DFT results

When rock-salt LiF(100) on a rhombohedral CuAlO2(11-20) substrate, coincidence cell 2 is calculated with r²SCAN+rVV10, the work of separation per unit area is 0.822 J/m², the minimum distance across the interface d_min is 1.82 Å and the interface dipole is -0.959 eV.
When cubic Pd3Sn(111) on a fcc Au(111) substrate is calculated with r²SCAN+rVV10, the work of separation per unit area is 2.68 J/m², the minimum distance across the interface d_min is 2.84 Å and the work function of Pd3Sn minus that of Au is -0.492 eV.
We ran r²SCAN+rVV10 on orthorhombic YGe(010) on an orthorhombic GeSe(100) substrate (remark: this method failed a lab check: work of separation) and found that its work of separation per unit area is 1.41 J/m².
When cubic ZnS(100) on a stannite Ag2ZnSnS4(001) substrate is calculated with r²SCAN+rVV10, the work of separation per unit area is 1.21 J/m², the minimum distance across the interface d_min is 2.43 Å and the interface dipole is 1.13 eV.
When Pbca ZnAs(001) on C2/c Ta2O5(100) is calculated with r²SCAN+rVV10, the work of separation per unit area is 0.44 J/m², the minimum distance across the interface d_min is 2.05 Å and the interface dipole is 0.17 eV.
When hexagonal Ru(0001) on a perovskite GdGaO3(110) substrate is calculated with r²SCAN+rVV10 (remark: this method failed a lab check: work of separation), the work of separation per unit area is 1.54 J/m².
We ran r²SCAN+rVV10 on cubic BAs(111)B on a TiO2(110) (P4_2/mnm) substrate and found that its work of separation per unit area is 1.14 J/m², its minimum distance across the interface d_min is 1.46 Å and its interface dipole is 0.255 eV.
We ran r²SCAN+rVV10 on rhombohedral ZnSnF6(01-12) on a 4H SiC(11-20) substrate and found that its work of separation per unit area is 2.28 J/m², its minimum distance across the interface d_min is 1.63 Å and its interface dipole is 1.45 eV.
We ran r²SCAN+rVV10 on fcc Ag(100) on a rhombohedral CuAlO2(01-12) substrate (remark: this method failed a lab check: work of separation) and found that its work of separation per unit area is 0.917 J/m².
When P-421c Pd4Se(100) on R-3 CaPdF6(01-12) is calculated with r²SCAN+rVV10 (remark: this method failed a lab check: work of separation), the work of separation per unit area is 1.53 J/m².
We ran r²SCAN+rVV10 on I4/mmm Ba4Sb2O(001) on P4/nmm Ba2OTe(001) and found that its work of separation per unit area is 0.684 J/m², its minimum distance across the interface d_min is 3.54 Å and its interface dipole is -0.217 eV.
We ran r²SCAN+rVV10 on β-Mo2N(101) on a hexagonal CuAlO2(11-20) substrate (remark: this method failed a lab check: work of separation) and found that its work of separation per unit area is 2.44 J/m².